{"formula": "C5H4CdN2O5", "sg": "P21/c, No. 14", "xc": "HSE06", "calculated electronic band gap [eV]": 4.13}
{"formula": "TaIr3Ba4O12", "sg": "R-3m, No. 166", "xc": "HSE06", "calculated electronic band gap [eV]": 1.29}